formula  symmetry  method  result
ScInN2  P3m1  PET-MAD-S 1.6 (machine-learned potential)  unit cell volume 59.84 Å³; number of formula units Z 1
caesium sulfide  Fm-3m  DFT (LDA)  unit cell volume 483.5 Å³; number of formula units Z 4
copper(III) fluoride  Fd-3m  r2SCAN+U  volume of the unit cell 983.0 Å³; number of atoms in the cell 64; volume per atom 15.36 Å³
Sr8CoMn2N8  C2/m  DFT (r2SCAN)  volume of the conventional unit cell 711.7 Å³; number of atoms in the cell 38
V3MnGa2C2  P3m1  DFT (r2SCAN)  cell volume 94.04 Å³; number of formula units Z 1; volume per atom 11.75 Å³
SrAuIn  P-1  HISS  conventional cell volume (6 atoms) 162.1 Å³
YTaAl  P4/nmm  hybrid DFT (HSE06)  cell volume (6 atoms) 135.7 Å³; volume per atom 22.62 Å³
Pb2Y2ZnW2O12  R-3  MACE-MPA-0+D3(BJ) (machine-learned potential)  unit cell volume (hexagonal axes) 733.2 Å³; number of atoms in the cell 57